r²SCAN gives trigonal cesium lead protactinium oxide Cs3Pb2PaO6 (P-3m1) a valence-band hole effective mass within the ab plane of 2.1 mₑ and a m_h* (∥ c) of 1.7 mₑ.
TASK predicts that triclinic Ga8 N3 P3 Sb2 (P1) has a DOS within ~0.4 eV of E_F of 0.072 states/eV per atom.
r²SCAN predicts that rhombohedral Sc-Rh-Ga-Sn compound Sc2Rh4GaSn (R-3m) has a Ga 4p orbital occupancy per atom of 2.3, an occupied Ga 4p band center relative to the Fermi level of -3.78 eV, a Sn 5s orbital occupancy per atom of 1.3, an occupied Sn 5s band center relative to the Fermi level of -8.97 eV, a Sn 5p orbital occupancy per atom of 2.8 and an occupied Sn 5p band center relative to the Fermi level of -4.31 eV.
HSE06 predicts that trigonal lead tin selenide Pb5SnSe6 (P-3m1) (+3% uniaxial deformation along [0001]) has a calculated smallest valence-to-conduction band gap at the same k-point of 0.598 eV, an E_strain of 3.857 meV/atom and an applied uniaxial stress (σ > 0 for tension) of 1.635 GPa.
LDA predicts that cubic Rh-Fe compound RhFe7 (Fm-3m) has a DOS within ~0.2 eV of E_F of 1.873 states/eV per atom, an electron spin polarization in an energy window around E_F of -15.83 % and a maximum local spin moment of 2.472 Bohr magnetons.
r²SCAN gives orthorhombic C1 Re2 Si1 Y1(112) (Cmcm) a workfunction of 4.2 eV.
r²SCAN predicts that tetragonal Pt-Tl compound PtTl2 (I4/mcm) has a ΔH_f of -0.1 eV per atom.
r²SCAN predicts that tetragonal uranium copper phosphide UCuP2 (I4/mmm) has a reflectance (λ = 450 nm) of 49 %, a reflectance (λ = 550 nm) of 50 %, a reflectance (λ = 633 nm) of 51 % and a reflectance (λ = 650 nm) of 52 %.